{"compound": "Pt2SiGe", "space_group": "Pmc21", "method": "PBE", "unit-cell volume [Å³]": 129.3, "number of formula units Z": 2, "volume per atom [Å³]": 16.16}
{"compound": "Co3 N1 Pt1", "space_group": "#221", "method": "OFR2", "volume of the unit cell (5 atoms) [Å³]": 53.17}
{"compound": "Al1 In1 S3", "space_group": "#161", "method": "PBEsol", "unit cell volume (hexagonal axes) [Å³]": 577.4, "number of atoms in the cell": 30}
{"compound": "Fe3 Ga1 Ge1 Mo3", "space_group": "#6", "method": "PBE", "volume of the conventional unit cell (8 atoms) [Å³]": 111.6}
{"compound": "Mo3Al", "space_group": "Immm", "method": "PW91", "volume of the unit cell (Z = 2) [Å³]": 125.2, "volume per atom [Å³]": 15.65}
{"compound": "brannerite CdV2O6", "method": "PET-OMat-S (machine-learned potential)", "unit cell volume [Å³]": 224.5, "number of formula units Z": 2}
{"compound": "Br1 I5 Na2 Si1", "space_group": "#107", "method": "MACE-MPA-0 (machine-learned potential)", "conventional cell volume [Å³]": 729.5, "number of formula units Z": 2}
{"compound": "Cl1 F1 Na1", "space_group": "#139", "method": "PBEsol", "unit cell volume (Z = 4) [Å³]": 205.2, "volume per atom [Å³]": 17.10}
{"compound": "O1 Rb2 S2 Zn2", "space_group": "#12", "method": "GAM", "unit cell volume [Å³]": 327.8, "number of atoms in the cell": 14}
{"compound": "Bi1 F6 Li1", "space_group": "#149", "method": "PET-MAD-S 1.6 (machine-learned potential)", "cell volume V (Z = 1) [Å³]": 103.6, "volume per atom [Å³]": 12.95}
{"compound": "Fe1 P1 Ta1", "space_group": "#62", "method": "r²SCAN+rVV10", "unit-cell volume [Å³]": 148.2, "number of atoms in the cell": 12}
{"compound": "HgMgSeTe", "space_group": "P4/mmm", "method": "PET-OMAD-S (machine-learned potential)", "unit cell volume (4 atoms) [Å³]": 97.06, "volume per atom [Å³]": 24.26}